When AgIrVO6 [P-31c] is calculated with DFT (r2SCAN), the Fermi-level DOS including spin-orbit effects is 0.25 per eV per atom.

When manganese(III) sulfide (Mn2S3) [P-31c] is calculated with DFT (r2SCAN), the atomic volume is 18 Å3/atom.

When RbMnI3 [P-1] is calculated with r2SCAN+U+rVV10, the Curie–Weiss temperature is -108 K.

We ran r2SCAN+rVV10 on In3GaBr6 [Cmc21] and found that its atomic volume is 35 Å3/atom.

We ran RPA@r2SCAN on ScPd5Sb [P4/mmm] and found that its ΔEf is -0.7 eV atom⁻¹.

We ran DFT (r2SCAN) on BaZr4N6 [Cmcm] and found that its hull distance is 13 meV atom⁻¹, its E_coh is 6.56 eV atom⁻¹ and its calculated density is 6.36 g cm⁻³.

We ran r2SCAN+rVV10 on Rb2CePaSe4 [P2/m] and found that its magnetic moment on the cerium atom is 1.12 μ_B and its magnetic moment on the protactinium atom is 1.39 μ_B.

We ran DFT (r2SCAN) on Pb3Sn3S4Se2 [P3m1] (remark: doubtful: the gap is so narrow that the bands may be inverted) and found that its harmonic mean of the directional hole effective masses is 0.172 m0.